- Na$_{3}$O$_{4}$Ru [C2/m]: DFT (r2SCAN) mean phonon frequency ⟨ω⟩ for Na atoms 218 cm⁻¹, mean phonon frequency ⟨ω⟩ for Ru atoms 254 cm⁻¹, mean phonon frequency ⟨ω⟩ for O atoms 424 cm⁻¹
- hexagonal Eu$_{2}$O$_{3}$: DFT (r2SCAN) average phonon frequency 266 cm⁻¹, Debye temperature θ$_{D}$ from the average phonon frequency 510 K, largest gap in the phonon spectrum 0 cm⁻¹, zero-point vibrational energy 49.4 meV/atom, specific heat at constant volume at 298 K 0.302 J g⁻¹ K⁻¹
- MnScO3 [P63cm]: r2SCAN+U mean phonon frequency ⟨ω⟩ for Mn atoms 272 cm⁻¹, mean phonon frequency ⟨ω⟩ for Sc atoms 266 cm⁻¹, mean phonon frequency ⟨ω⟩ for O atoms 447 cm⁻¹
- MnNb$_{2}$O$_{6}$ [Pbcn]: r2SCAN+U mean phonon frequency ⟨ω⟩ for Mn atoms 186 cm⁻¹, mean phonon frequency ⟨ω⟩ for Nb atoms 251 cm⁻¹, mean phonon frequency ⟨ω⟩ for O atoms 438 cm⁻¹
- Mg2MnCr3S8 [R-3m]: DFT (r2SCAN) mean phonon frequency ⟨ω⟩ for Mg atoms 261 cm⁻¹, mean phonon frequency ⟨ω⟩ for Mn atoms 191 cm⁻¹, mean phonon frequency ⟨ω⟩ for Cr atoms 232 cm⁻¹, mean phonon frequency ⟨ω⟩ for S atoms 251 cm⁻¹
- AuS$_{2}$V [P6$_{3}$/mmc]: DFT (r2SCAN) mean phonon frequency ⟨ω⟩ for Au atoms 77 cm⁻¹, mean phonon frequency ⟨ω⟩ for V atoms 284 cm⁻¹, mean phonon frequency ⟨ω⟩ for S atoms 329 cm⁻¹
- AlO$_{2}$SY [P4mm]: DFT (r2SCAN) mean phonon frequency ⟨ω⟩ for Y atoms 195 cm⁻¹, mean phonon frequency ⟨ω⟩ for Al atoms 385 cm⁻¹, mean phonon frequency ⟨ω⟩ for O atoms 471 cm⁻¹, mean phonon frequency ⟨ω⟩ for S atoms 255 cm⁻¹
- Ba$_{4}$KOSb$_{3}$ [I4/mcm]: r2SCAN+rVV10 mean phonon frequency ⟨ω⟩ for K atoms 108 cm⁻¹, mean phonon frequency ⟨ω⟩ for Ba atoms 85 cm⁻¹, mean phonon frequency ⟨ω⟩ for Sb atoms 90 cm⁻¹, mean phonon frequency ⟨ω⟩ for O atoms 274 cm⁻¹
- CsS$_{8}$Sc$_{5}$ [C2/m]: DFT (r2SCAN) mean phonon frequency ⟨ω⟩ for Cs atoms 53 cm⁻¹, mean phonon frequency ⟨ω⟩ for Sc atoms 213 cm⁻¹, mean phonon frequency ⟨ω⟩ for S atoms 236 cm⁻¹
- MoO2Cl2·H2O [Pmn21]: r2SCAN+rVV10 mean phonon frequency ⟨ω⟩ for Mo atoms 255 cm⁻¹, mean phonon frequency ⟨ω⟩ for O atoms 440 cm⁻¹, mean phonon frequency ⟨ω⟩ for H atoms 1607 cm⁻¹, mean phonon frequency ⟨ω⟩ for Cl atoms 179 cm⁻¹
- Sr2Co(SeO3)3 [P-1]: r2SCAN+U mean phonon frequency ⟨ω⟩ for Sr atoms 126 cm⁻¹, mean phonon frequency ⟨ω⟩ for Co atoms 194 cm⁻¹, mean phonon frequency ⟨ω⟩ for Se atoms 257 cm⁻¹, mean phonon frequency ⟨ω⟩ for O atoms 415 cm⁻¹
- Hf$_{2}$La$_{2}$O$_{5}$Te$_{2}$ [I4/mmm]: r2SCAN+rVV10 mean phonon frequency ⟨ω⟩ for La atoms 132 cm⁻¹, mean phonon frequency ⟨ω⟩ for Hf atoms 162 cm⁻¹, mean phonon frequency ⟨ω⟩ for O atoms 393 cm⁻¹, mean phonon frequency ⟨ω⟩ for Te atoms 111 cm⁻¹